First-principles data

Task: estimate the r2SCAN result for Sr₂MgAu₄Al₃ intermetallic [P4̄m2, no. 115].
Answer: a-axis resistivity at 300 K 30 μΩ cm and resistivity ρc at T = 300 K 47 μΩ cm

Q: What does r2SCAN give for the neodymium nickel phosphide NdNiP [P6₃/mmc, no. 194]?
A: The a-axis resistivity at 300 K is 38 μΩ cm and the resistivity ρc at T = 300 K is 110 μΩ cm.

Q: What does r2SCAN give for Y₂NiRu₃ intermetallic [R3̄m, no. 166]?
A: The a-axis resistivity at 300 K is 27 μΩ cm and the resistivity ρc at T = 300 K is 150 μΩ cm.